First-principles data

crystal & symmetry & method & result \\
\hline
Hf2MnRu & Fm-3m & r²SCAN & states at Fermi level with spin-orbit coupling 0.58 per eV per atom; cohesive energy with spin-orbit coupling 5.76 eV/atom \\
ScLa$_{2}$Te$_{2}$S$_{2}$ & #139 & r2SCAN+rVV10 & states at Fermi level with spin-orbit coupling 0.56 per eV per atom \\
Sc$_{6}$Ge$_{2}$Te$_{3}$Se & #12 & r²SCAN & states at Fermi level with spin-orbit coupling 0.40 per eV per atom \\
Sc$_{8}$CAs$_{3}$Te$_{4}$ & #166 & r²SCAN & states at Fermi level with spin-orbit coupling 0.45 per eV per atom \\